Computed values

formula  symmetry  functional  result
Sc2Pd8Si  Immm, No. 71  r²SCAN  Sc 3d partial density of states at the Fermi level per eV per Sc atom 0.36; Pd 4d partial density of states at the Fermi level per eV per Pd atom 0.11; Si 3p partial density of states at the Fermi level per eV per Si atom 0.39
NpMn2Si2  I4/mmm, No. 139  r²SCAN  Np 6d partial density of states at the Fermi level per eV per Np atom 0.30; Np 5f partial density of states at the Fermi level per eV per Np atom 0.20; Mn 3d partial density of states at the Fermi level per eV per Mn atom 0.32; Si 3p partial density of states at the Fermi level per eV per Si atom 0.087
Y4GeBiTe2  P2/m, No. 10  r2SCAN+rVV10  Te 5p partial density of states at the Fermi level per eV per Te atom 0.055
Hf2Zn3In  Fmmm, No. 69  r²SCAN  Hf 5d partial density of states at the Fermi level per eV per Hf atom 0.95; Zn 3d partial density of states at the Fermi level per eV per Zn atom 0.015; In 5s partial density of states at the Fermi level per eV per In atom 0.006; In 5p partial density of states at the Fermi level per eV per In atom 0.14
Nb3V8Mo  P3m1  r²SCAN  Nb 4d partial density of states at the Fermi level per eV per Nb atom 0.26; V 3d partial density of states at the Fermi level per eV per V atom 0.66; Mo 4d partial density of states at the Fermi level per eV per Mo atom 0.29
Mn2C  Pnnm, No. 58  r²SCAN  Mn 3d partial density of states at the Fermi level per eV per Mn atom 0.55; C 2p partial density of states at the Fermi level per eV per C atom 0.11
ZrMnRh4Zn2  P4/mmm, No. 123  r²SCAN  Zr 4d partial density of states at the Fermi level per eV per Zr atom 0.24; Mn 3d partial density of states at the Fermi level per eV per Mn atom 0.35; Rh 4d partial density of states at the Fermi level per eV per Rh atom 0.61; Zn 3d partial density of states at the Fermi level per eV per Zn atom 0.008
La2ZnScS5  Cmc2_1, No. 36  r²SCAN  La 5d partial density of states at the Fermi level per eV per La atom 0.38; La 4f partial density of states at the Fermi level per eV per La atom 0.14; Zn 3d partial density of states at the Fermi level per eV per Zn atom 0.001; Sc 3d partial density of states at the Fermi level per eV per Sc atom 0.53; S 3p partial density of states at the Fermi level per eV per S atom 0.026
Zr4NbC4  I4/m, No. 87  r²SCAN  Zr 4d partial density of states at the Fermi level per eV per Zr atom 0.53; Nb 4d partial density of states at the Fermi level per eV per Nb atom 1.44; C 2p partial density of states at the Fermi level per eV per C atom 0.13
Ti4CoNi  P4/mmm, No. 123  r²SCAN  Ti 3d partial density of states at the Fermi level per eV per Ti atom 0.71; Co 3d partial density of states at the Fermi level per eV per Co atom 0.32; Ni 3d partial density of states at the Fermi level per eV per Ni atom 0.46
Y6In5Ga  Cmmm, No. 65  r²SCAN  Y 4d partial density of states at the Fermi level per eV per Y atom 0.64; In 5s partial density of states at the Fermi level per eV per In atom 0.052; In 5p partial density of states at the Fermi level per eV per In atom 0.20; Ga 4s partial density of states at the Fermi level per eV per Ga atom 0.068; Ga 4p partial density of states at the Fermi level per eV per Ga atom 0.22
InSn4Te5  R-3m, No. 166  r2SCAN+rVV10  In 5s partial density of states at the Fermi level per eV per In atom 0.58; In 5p partial density of states at the Fermi level per eV per In atom 0.057; Sn 5s partial density of states at the Fermi level per eV per Sn atom 0.073; Sn 5p partial density of states at the Fermi level per eV per Sn atom 0.20; Te 5s partial density of states at the Fermi level per eV per Te atom 0.020; Te 5p partial density of states at the Fermi level per eV per Te atom 0.23